Simulation summary

When the (101) surface of orthorhombic MgGaVO4 in Imma, orthorhombic (terminated by half a layer of O, with Ga beneath, from the bulk band edges) is calculated with r2SCAN+U, the VBM depth below vacuum is 5.97 eV.
When the (001) surface of CaTi2O4-type MgCr2O4 (O-terminated, with Cr beneath, from the bulk band edges) is calculated with r2SCAN+U, the VBM depth below vacuum is 5.86 eV.
When the (101) surface of tetragonal Ba3Y2O6 in I4/mmm, tetragonal (t_film = 12.8 Å) is calculated with vdW-DF3-opt1, the VBM depth below vacuum is 4.28 eV.
We ran r2SCAN+rVV10 on the (010) surface of La3SbS6 in Cmc21 (ending in Sb over 2 S, S and 3 La, from the bulk band edges) and found that its VBM depth below vacuum is 5.55 eV.
We ran HSE06 hybrid DFT on the (010) surface of Mg14CdZnO16 in Pmmm (ending in Mg4O4 over Mg3ZnO4, from the bulk band edges) and found that its VBM depth below vacuum is 4.70 eV.
When the (110) surface of orthorhombic Al2GeO5 in Pnnm, orthorhombic is calculated with r2SCAN meta-GGA, the VBM depth below vacuum is 7.88 eV.
We ran HSE06 hybrid DFT on the (112) surface of triclinic SrGa2(P2O7)2 in P-1, triclinic (terminated by half a layer of O, with O beneath, from the bulk band edges) and found that its VBM depth below vacuum is 9.13 eV.
We ran HSE06 hybrid DFT on the (110) surface of orthorhombic Ca5Sn2As6 in Pbam, orthorhombic (Ca-terminated, with As, Ca and SnAs2 beneath, from the bulk band edges) and found that its VBM depth below vacuum is 2.32 eV.
When the (11-20) surface of rhombohedral Sr2YSbO6 in R-3, rhombohedral (O-terminated, with O and O beneath, from the bulk band edges) is calculated with HSE06 hybrid DFT, the VBM depth below vacuum is 7.16 eV.
We ran r2SCAN+SOC on the (001) surface of cubic PdBiTe in P213, cubic (t_film = 6.6 Å) and found that its VBM depth below vacuum is 4.69 eV.
When the (101) surface of SrCu2O3 in Cmmm (ending in SrCu2O3 over SrCu2O3, from the bulk band edges) is calculated with r2SCAN meta-GGA, the VBM depth below vacuum is 4.43 eV.
We ran r2SCAN meta-GGA on the (211) surface of orthorhombic Rb2Pt(CN)4 in Imma, orthorhombic and found that its VBM depth below vacuum is 6.16 eV.
We ran r2SCAN meta-GGA on the (100) surface of SrGa2O4 in Ama2 (ending in SrO over GaO, from the bulk band edges) and found that its VBM depth below vacuum is 6.25 eV.
When the (101) surface of orthorhombic LiLa2HO3 in Immm, orthorhombic (terminated by half a layer of LiO, with O beneath, from the bulk band edges) is calculated with r2SCAN meta-GGA, the VBM depth below vacuum is 4.29 eV.
When the (10-12) surface of Ca2CuZn2P3 in P63/mmc (ending in half a plane of Ca over Cu (out of CuP2), 2 P (out of CuP2), Zn, half a plane of Ca and Zn, from the bulk band edges) is calculated with r2SCAN meta-GGA, the VBM depth below vacuum is 2.71 eV.
We ran HSE06 hybrid DFT on the (100) surface of tetragonal Ba3GeO in I4/mcm, tetragonal (Ba-terminated, with BaGeO beneath, from the bulk band edges) (remark: The ionisation energy lies outside the usual range, so it may be wrong) and found that its VBM depth below vacuum is 1.56 eV.